First-principles data

| crystal | space group | case | functional | remark | result | expt. |
|---|---|---|---|---|---|---|
| B1 Ti1 V2 | Cmcm, #63 | - | DFT (r2SCAN) | - | C11 345 GPa; C12 106 GPa; C13 130 GPa; C22 348 GPa; C23 124 GPa; C33 332 GPa | - |
| CoB (cobalt monoboride) | Pnma, #62 | - | DFT (r2SCAN) | - | bulk elastic modulus 326 GPa | - |
| Cu3ScS3 | R-3 | - | hybrid DFT (HSE06) | - | computed bandgap energy 1.95 eV | Cu3ScS3 (trigonal, P-3): band gap 1.86 eV (thermal gap from conductivity) |
| C1 Co1 Ti1 | P-62m, #189 | - | DFT (r2SCAN) | - | heat of formation -0.43 eV atom⁻¹ | - |
| Ag6 Au1 Mg1 | P4/mmm, #123 | - | DFT (r2SCAN) | - | mean atoms-in-molecules (AIM) basin volume for Mg 6.2 Å^3; mean atoms-in-molecules (AIM) basin volume for Ag 18.8 Å^3; mean atoms-in-molecules (AIM) basin volume for Au 20.1 Å^3 | - |
| Ge1 Sc1 Ti1 | I4/mmm, #139 | - | DFT (r2SCAN) | - | V/N 18.7 A^3/atom | - |
| La2 Pd3 Pt1 Sn2 | P3m1, #156 | 119Sn Mössbauer effect | DFT (r2SCAN) | - | site-averaged isomer shift δIS (CaSnO3 or SnO2 reference) 1.65 mm/s | - |
| Ba2 O8 P2 Pd1 | C2/m, #12 | - | DFT (r2SCAN) | - | elastic shear modulus 25.2 GPa; Young's modulus E 67.2 GPa; ν 0.33; density 4.46 g cm⁻³; K 65.0 GPa; universal anisotropy index (5G_V/GR + KV/KR − 6) 2.0 | - |
| GaGe2Si | I-42d | - | DFT (r2SCAN) | - | D(EF) 0.50 per eV per atom | - |
| Mn2 Si2 Zr1 | I4/mmm, #139 | - | DFT (r2SCAN) | - | V/N 14.5 A^3/atom | - |
| In1 N3 Sc2 | P-3m1, #164 | at 2 GPa | DFT (r2SCAN) | without LO-TO splitting | highest phonon wavenumber at q = 0 (without LO–TO splitting) 639 cm^-1 | - |
| TiCuB | Cmcm | - | DFT (PBEsol) | - | lowest optical phonon frequency at Γ (imaginary shown as negative) 186.8 cm^-1 | - |
| Cd1 Mg1 P2 Sr1 | P21/m, #11 | - | DFT (r2SCAN) | - | density 4.05 g cm⁻³; E_hull (compound itself excluded from the hull) -5 meV per atom; E_coh 3.23 eV atom⁻¹ | - |
| As2 S1 Se2 | C2/m, #12 | - | r2SCAN+rVV10 | - | 4s orbital population per As atom (occupied states) 1.9; centre of gravity of the occupied As 4s states with respect to the top of the valence band -10.38 eV; 4p orbital population per As atom (occupied states) 2.7; 4p orbital population per Se atom (occupied states) 4.3; centre of gravity of the occupied Se 4p states with respect to the top of the valence band -2.92 eV; 3p orbital population per S atom (occupied states) 4.4 | - |
| In1 Pt2 Sn1 Sr1 | P21/m, #11 | - | DFT (r2SCAN) | - | computed bandgap energy 0.00 eV | - |
| KPdIrO6 | P312 | - | DFT (r2SCAN) | - | V/N 15.3 A^3/atom | - |
| Cd1 Ga4 P4 S1(11-20) surface | R3m, #160 | outermost layer Cd1 Ga4 P4 S1, subsurface Cd1 Ga4 P4 S1, from the bulk band edges | DFT (r2SCAN) | - | surface ionization potential (IP) 5.53 eV | - |
| Ag1 Bi1 Fr2 | Cmcm, #63 | - | r2SCAN+SOC | - | hole-band spin splitting 0.00 meV; spin-splitting coefficient αVB 0.00 eV Å; conduction-band spin splitting 0.00 meV; conduction-band spin-splitting coefficient α 0.00 eV Å | - |
| Ag1 P3 Se6 | C2, #5 | conduction electrons | r2SCAN+SOC | The undoped crystal's own electrons and holes change the coefficient by 10 μV/K or more up to 10¹⁸ per cm³ at 900 K, and the second set's often at heavier doping and lower temperature too. Those values hang on the gap, and on giving electrons and holes the same relaxation time. r2SCAN usually makes a gap too narrow. HSE06 gives these bands a gap of 1.38 eV | peak relaxation-time-normalized power factor at 300 K 6.7 ×10¹⁰ W/(m K² s); peak relaxation-time-normalized power factor at 600 K 19 ×10¹⁰ W/(m K² s); peak relaxation-time-normalized power factor at 900 K 29 ×10¹⁰ W/(m K² s) | - |
| R-3m KNdTe2(10-11) on I-42m Cu2HgSiTe4(110) | - | - | r2SCAN+rVV10 | - | work of separation per unit area 0.528 J/m^2; minimum interfacial distance 2.49 Å; potential step due to the interface dipole -1.08 eV | - |
| Na3As-type rubidium antimonide | - | conduction electrons | r2SCAN+SOC | The undoped crystal's own electrons and holes change the coefficient by 10 μV/K or more up to 10¹⁸ per cm³ at 600 K and up to 10¹⁹ at 900 K, and the second set's often at heavier doping and lower temperature too. Those values hang on the gap, and on giving electrons and holes the same relaxation time. r2SCAN usually makes a gap too narrow. HSE06 gives these bands a gap of 0.59 eV | peak relaxation-time-normalized power factor at 300 K 1.6 ×10¹⁰ W/(m K² s); peak relaxation-time-normalized power factor at 600 K 4.4 ×10¹⁰ W/(m K² s); peak relaxation-time-normalized power factor at 900 K 8.2 ×10¹⁰ W/(m K² s) | - |
| Ge2 Sc2 Zn1 | P4/mbm, #127 | - | DFT (r2SCAN) | - | volume-normalized absorption cross section of a small nanosphere in water (400–700 nm) 11 μm²/μm³; volume-normalized absorption cross section of a small nanosphere in water (700–1350 nm) 5.6 μm²/μm³ | - |
| Nb1 O4 Sr2 | I4/mmm, #139 | - | r2SCAN+rVV10 | - | elastic shear modulus 71 GPa; Young's modulus E 183 GPa | - |
| glauberite (sodium calcium sulfate) | - | - | DFT (r2SCAN) | - | energy offset between the first and second valence bands 0.00 eV | - |
| Al2 As6 Sr5 | Pbam, #55 | at 300 K | r2SCAN+rVV10 | - | cubic anharmonicity of the forces at classical thermal amplitudes as a percentage of the harmonic term 19; percentage contribution of four-phonon processes to the scattering of heat-carrying phonons 5; percent of lattice heat conduction due to interband phonon tunneling 9 | - |
| Co5 Ti1(100) surface | Cmmm, #65 | 3.5 Å film | optB88-vdW | doubtful | magnetization M 1.07 μ_B/atom | - |
| Ge4 Mg1 Mn2 O12 | C2, #5 | - | r2SCAN+U and HSE06 | signs depend on the cell's orientation | piezoelectric charge constant (d14) 0.6 pC/N; piezoelectric charge constant (d16) 2.3 pC/N; piezoelectric charge constant (d21) 3.4 pC/N; piezoelectric charge constant (d22) 1.6 pC/N; piezoelectric charge constant (d23) -2.6 pC/N; piezoelectric charge constant (d25) -3.2 pC/N | - |
| Bi2Te3(0001) covered by Sr3SnO(100) | - | - | r2SCAN+rVV10 | - | minimum interfacial distance 3.09 Å | - |
| CrB-type niobium monoboride(131) surface | - | - | DFT (r2SCAN) | - | surface energy per unit area 3.34 J/m^2 | - |
| C16H17ClO4 | P-1 | - | r2SCAN+SOC | - | hole-band spin splitting 0.00 meV; spin-splitting coefficient αVB 0.00 eV Å; conduction-band spin splitting 0.00 meV; conduction-band spin-splitting coefficient α 0.00 eV Å | - |
| C1 Ga1 Mn1 Nb1 | P-3m1, #164 | - | DFT (r2SCAN) | - | real part of the dielectric function at 633 nm 6.4; Im(ε) at 633 nm 22 | - |
| Ga1 Li1 Mo2 O8 | P-1, #2 | - | DFT (r2SCAN) | - | bulk-to-shear modulus ratio 1.92; longitudinal wave velocity 4.94 km s⁻¹; transverse sound velocity 2.74 km s⁻¹; mean sound speed 3.05 km s⁻¹; ΘD 386 K; minimum lattice thermal conductivity κ_min 1.0 W m-1 K-1 | - |